LiMnS2 in I4_1/amd, tetragonal by r2SCAN, from the Fermi surface → mean free-carrier plasma frequency ωpl 3.55 eV
Hf4Al3 in P6/mmm, hexagonal by r2SCAN+rVV10, from the Fermi surface → mean free-carrier plasma frequency ωpl 3.53 eV
Zr3Ga5 in Cmcm, orthorhombic by r2SCAN, from the Fermi surface → mean free-carrier plasma frequency ωpl 3.09 eV
Zr2PCl2 in R-3m, rhombohedral by r2SCAN+rVV10, from the Fermi surface → mean free-carrier plasma frequency ωpl 4.34 eV
LaRh3Ga2 in P6/mmm, hexagonal by r2SCAN+rVV10, from the Fermi surface → mean free-carrier plasma frequency ωpl 5.42 eV
VMnGe in Pnma, orthorhombic by r2SCAN, from the Fermi surface → mean free-carrier plasma frequency ωpl 1.61 eV